With DFT (r2SCAN), we obtain for Ag₂In₃Sn₃ (space group C222) a unit cell volume (Z = 2) of 385.7 Å³ and a volume per atom of 24.10 Å³.
With DFT (PBEsol), we obtain for Cr₇Re₆ (space group R3̄m) a unit cell volume (hexagonal axes) of 494.9 Å³ and a number of atoms in the cell of 39.
Calculations on LiNaNb₂O₆ (space group Pmm2) with vdW-DF3-opt2 yield a unit cell volume of 126.0 Å³ and a number of formula units Z of 1.
With DFT (PBEsol), we obtain for Ni4NbWAl6 (space group C2/m) a unit cell volume (Z = 2) of 318.0 Å³ and a volume per atom of 13.25 Å³.
Calculations on HfCoNiZn (space group F-43m) with DFT (r2SCAN) yield a unit cell volume of 213.9 Å³ and a number of atoms in the cell of 16.
Calculations on InGa₂Al₂Sb₅ (space group Cm) with DFT (r2SCAN) yield a unit cell volume (20 atoms) of 605.4 Å³.
With DFT (r2SCAN), we obtain for Ba₈HfSn₇O₂₄ (space group R3̄m) a unit cell volume (hexagonal axes, 120 atoms) of 1699 Å³.
Calculations on 4H diamond (C) (space group P63/mmc) with DFT (PBE) yield a unit cell volume (8 atoms) of 45.62 Å³.
With PET-OMAD-S (machine-learned potential), we obtain for ZrTiGe₂ (space group P4/mmm) a unit cell volume (4 atoms) of 73.65 Å³.
Calculations on HgTiO₃ (space group R3̄c) with DFT (r2SCAN) yield a unit cell volume (hexagonal axes, Z = 6) of 342.6 Å³.
With DFT (r2SCAN), we obtain for CsLiZnO₂ (space group I4̄m2) a unit cell volume of 152.5 Å³ and a number of formula units Z of 2.
With GFN1-xTB (tight binding), we obtain for Sn₃GeSi₈ (space group Cm) a unit cell volume of 628.2 Å³, a number of atoms in the cell of 24 and a volume per atom of 26.18 Å³.
With r2SCAN+rVV10, we obtain for K₄MgO₃ (space group P1̄) a unit cell volume of 278.1 Å³ and a number of formula units Z of 2.
Calculations on Sn (space group P6₃/mmc) with DFT (PBEsol) yield a unit cell volume of 278.8 Å³ and a number of atoms in the cell of 8.
Calculations on chalcopyrite ZnGeAs2 (space group I-42d) with mBEEF yield a unit cell volume (16 atoms) of 364.3 Å³.
Calculations on Nb₁₁Mo (space group Cmmm) with DFT (r2SCAN) yield a unit cell volume of 426.5 Å³ and a number of formula units Z of 2.
Calculations on TiSiO₄ (space group P3̄m1) with DFT (PBEsol) yield a unit cell volume (12 atoms) of 245.2 Å³.
With rev-vdW-DF2, we obtain for GeCl₃ (space group R3̄) a unit cell volume (hexagonal axes) of 726.9 Å³ and a number of formula units Z of 6.
With DFT (r2SCAN), we obtain for stannite CuZn2InS4 (space group I-42m) a unit cell volume (Z = 2) of 325.9 Å³ and a volume per atom of 20.37 Å³.
With DFT (r2SCAN), we obtain for WIr (space group Pmma) a unit cell volume (8 atoms) of 119.6 Å³.
Calculations on TiCo6Sn6 (space group P6/mmm) with SevenNet-0 (machine-learned potential) yield a unit cell volume of 209.0 Å³ and a number of atoms in the cell of 13.
With r2SCAN+SOC, we obtain for Mg₆Pd₂Zn (space group P3̄m1) a unit cell volume of 159.8 Å³, a number of atoms in the cell of 9 and a volume per atom of 17.76 Å³.
With r2SCANh, we obtain for RTA (RbTiO(AsO₄)) a unit cell volume (64 atoms) of 949.1 Å³.
Calculations on Si2H6ClF (space group Cm) with r2SCAN+D4 yield a unit cell volume of 296.6 Å³ and a number of formula units Z of 2.
Calculations on Hf₅PtZn₄ (space group P4/mmm) with DFT (r2SCAN) yield a unit cell volume of 177.6 Å³ and a number of atoms in the cell of 10.
With DFT (r2SCAN), we obtain for TiFe (space group Pm-3m) a unit cell volume of 25.36 Å³, a number of atoms in the cell of 2 and a volume per atom of 12.68 Å³.
Calculations on ICl3 (space group P-1) with r2SCAN+rVV10 yield a unit cell volume of 233.4 Å³ and a number of formula units Z of 2.
With r2SCAN+rVV10, we obtain for AgGaTeI₂ (space group Cm) a unit cell volume of 337.7 Å³, a number of formula units Z of 2 and a volume per atom of 33.77 Å³.
With DFT (LDA), we obtain for TaV₂ Laves phase (space group Fd3̄m) a unit cell volume (Z = 8) of 340.2 Å³.
With DFT (PBE), we obtain for Sn₄Ge₃ (space group C2/m) a unit cell volume of 359.1 Å³ and a number of formula units Z of 2.
With DFT (r2SCAN), we obtain for FeAl₆Ge₂ (space group P6̄2m) a unit cell volume (9 atoms) of 142.1 Å³.
With DFT (PBEsol), we obtain for DyHgGa (space group P63mc) a unit cell volume (Z = 2) of 128.2 Å³ and a volume per atom of 21.37 Å³.